At the r2SCAN+U level, Mg30ZnSnO32 (space group P4/mmm) shows a total spin moment of 0.00 μB/formula unit.